Calculated properties

Compound & Symmetry & Method & Remark & Result \\
\hline
SrCu3O4 & #223 & r2SCAN+U & - & crystallographic density Dx 6.20 g/cm^3; decomposition energy (negative if stable) 68 meV per atom \\
Sr3AgO4 & #123 & r²SCAN & metallic, and in good metals electrons carry most of the heat & B/G ratio 1.84; longitudinal speed of sound 5.40 km s⁻¹; transverse elastic wave velocity vt 3.03 km s⁻¹; mean sound velocity vm 3.37 km s⁻¹; Debye temperature θD 397 K; theoretical minimum κL 1.0 W m-1 K-1 \\
Mo4SiC2P & P-6m2 & GGA-PBEsol & - & average volume per atom 12 Å3/atom \\
YAlCO & #166 & a calculation of effective masses (r2SCAN on HSE06's structure, without spin-orbit coupling) & - & VB1–VB2 splitting at the VBM 0.00 eV \\